First-principles data

compound & space group & functional & result \\
\hline
AuTl$_4$I$_3$ & Im-3m & r2SCAN+rVV10 & cell volume (16 atoms) 540.8 Å³ \\
Bi6Cr2O15 & Ccc2 & DFT (r2SCAN) & cell volume 1470 Å³; number of formula units Z 4 \\